Computed values

## EuRu2Si2 in I4/mmm
r2SCAN results
percentage change in lattice constant a for a volume change of 1%: 0.21
relative change in cell parameter c (%) for a relative volume change of 1%: 0.58

## YPO4·2H2O in C2/c
r2SCAN+rVV10 results
percentage change in lattice constant a for a volume change of 1%: 0.25
axial strain ε_b (%) at a volume strain of 1%: 0.23
relative change in cell parameter c (%) for a relative volume change of 1%: 0.30